DFT results

Within r2SCAN, KGdBe₂Ge₂ (space group P-3m1) is found to have a maximum local magnetic moment of 7.08 Bohr magnetons, a magnetisation μ$_{0M}$ of 0.64 T, an absolute spin polarisation at the Fermi level of 56 % and an energy by which FM order is favored over the best competing order of 0.0 meV per magnetic atom. MnNiPd (space group I4mm, tetragonal) was studied in r2SCAN, where its maximum local magnetic moment equals 3.81 Bohr magnetons, its magnetisation μ$_{0M}$ equals 0.00 T, its absolute spin polarisation at the Fermi level equals 0.0 % and its energy by which FM order is favored over the best competing order equals -22 meV per magnetic atom. Within PBE, MnCoAs (space group P-62m) is found to have a maximum local magnetic moment of 3.01 Bohr magnetons, a magnetisation μ$_{0M}$ of 0.95 T, an absolute spin polarisation at the Fermi level of 59 % and an energy by which FM order is favored over the best competing order of 62 meV per magnetic atom. Within r2SCAN, Co4Se3S5 (space group R3) is found to have a maximum local magnetic moment of 1.13 Bohr magnetons, a magnetisation μ$_{0M}$ of 0.26 T, an absolute spin polarisation at the Fermi level of 100 % and an energy by which FM order is favored over the best competing order of 81 meV per magnetic atom.